{"compound": "Cr2O3", "space_group": "Ia-3", "method": "r2SCAN+U", "net magnetic moment μ [μB per atom]": 1.20}